DFT results

formula & symmetry & system & method & average lattice thermal conductivity at 300 K (BTE, r2SCAN) with the atomic mass of one element changed [W/(m K)] & lattice thermal conductivity along the most conductive direction at 300 K (BTE, r2SCAN, atomic mass of one element changed) [W/(m K)] & minimum over directions of the lattice thermal conductivity κ_l at 300 K from r2SCAN Boltzmann transport with mass substitution on one element [W/(m K)] & lattice thermal conductivity anisotropy κ_max/κ_min at 300 K with one element's mass changed (BTE, r2SCAN) & isotopically pure average lattice thermal conductivity at 300 K (r2SCAN, BTE, one element's mass changed) [W/(m K)] & average frequency-normalised phonon broadening at 300 K from Boltzmann transport in r2SCAN with a modified mass for one element [%] \\
\hline
ordered Ga0.5Al0.5F3 & R-3 & temperature: 300, mass of: Ga, mass: 27.0 & Boltzmann equation in r2SCAN, with Ga's mass set to 27 & 14.76 & 18.75 & 12.76 & 1.47 & 14.77 & 1.25 \\
zinc polonide & F-43m & temperature: 300, mass of: Zn, mass: 9.0 & Boltzmann equation in r2SCAN, with Zn's mass set to 9 & 15.53 & 15.53 & 15.53 & 1.00 & 15.54 & 2.44 \\
ordered Ga0.75Al0.25Sb & P-43m & temperature: 300, mass of: Al, mass: 69.7 & Boltzmann equation in r2SCAN, with Al's mass set to 69.7 & 38.43 & 38.43 & 38.43 & 1.00 & 39.18 & 0.49 \\